Simulation summary

| compound | space group | system | theory | remark | result |
|---|---|---|---|---|---|
| Y2Ni4IrAs3 | P-4m2 | - | r²SCAN | - | ρλ figure of merit along the worst transport axis 58.0 ×10⁻¹⁶ Ω m² |
| SmIrSb | Pnma | - | r²SCAN | - | compression modulus 131 GPa |
| NbV2B6 | P6/mmm | - | r²SCAN | - | cell volume per atom 8.3 Å^3/atom |
| Sr2Zn2Sn | C2/m | - | r²SCAN | - | L* (CIELAB colour) 76; a* value -2; CIELAB b* -1; chroma in the CIE L*a*b* colour space 2 |
| La2Y3Pd2 | C2/m | (100) facet, half a layer of Y termination above Y and LaPd | r²SCAN | - | perpendicular relaxation of the outermost yttrium atoms away from the slab's central plane -0.34 Å |
| FrRb2I3 | P-3m1 | - | r2SCAN+rVV10 | - | electron DOS effective mass 0.34 m_0; N_C (300 K) 5e+18 cm⁻³; splitting between the lowest and second-lowest conduction bands 1.20 eV; effective hole mass 2.9 m_0; density of states effective mass of holes 4.4 m_0; 300 K effective density of valence-band states N_V 2.3e+20 cm⁻³ |
| yttrium oxide (Y2O3) | - | migration of the Ge_Y–v_Y pair, bixbyite, -2 charge state | RPA+ on r2SCAN's orbitals | this method missed its lab check | 3D migration barrier 2.54 eV |
| Mn2Co2Ni2InAl | P-4m2 | - | r²SCAN | - | 400–700 nm absorption cross section per volume of a sphere in water in the small-particle limit 15 μm²/μm³; 700–1350 nm absorption cross section per volume of a sphere in water in the small-particle limit 8.0 μm²/μm³ |
| Sc4In5Al2 | P2/m | - | r²SCAN | - | net magnetization 0.00 Bohr magnetons per atom |
| CsScP2S7 | C2 | - | r2SCAN+rVV10 | - | E_hull 0.0 meV/atom; atomization energy per atom 4.07 eV per atom; crystallographic density D_x 2.74 g/cm³ |
| Ba2CaPbSe4 | P2/m | - | r²SCAN | - | crystallographic density D_x 5.410 g/cm³; mean nearest-neighbour distance 3.123 Å; unit-cell edge length a 7.760 Å; b-axis lattice constant 4.496 Å; unit-cell parameter c 7.815 Å; interaxial angle β in the conventional cell 109.4 deg |
| Ta3O2 | Aem2 | - | HSE06 | - | calculated band gap 0.00 eV |